We ran r2SCAN meta-GGA on LaPt3As in I4mm and found that its imaginary part of the interband dielectric function at 0.5 eV is 32, its imaginary part of the interband dielectric function at 0.75 eV is 41, its imaginary part of the interband dielectric function at 1 eV is 39, its imaginary part of the interband dielectric function at 1.25 eV is 30, its imaginary part of the interband dielectric function at 1.5 eV is 23 and its imaginary part of the interband dielectric function at 2 eV is 9.6. We ran r2SCAN meta-GGA on tetragonal Au5GaSb (gold gallium antimonide) in P4/mmm and found that its modulus of elasticity in shear is 19.0 GPa, its Young's modulus is 53.9 GPa, its negative ratio of transverse to axial strain is 0.42, its density ρ is 14.3 g/cm^3, its modulus of hydrostatic compression is 108 GPa and its universal anisotropy index A^U is 0.34.